DFT results

formula  symmetry  method  N(EF) [per eV per atom]
Ca₃Au₄Zn₂Sn₂  P3̄m1  r2SCAN meta-GGA  0.48
Hf₂NbPd  P4/mmm  r2SCAN meta-GGA  0.81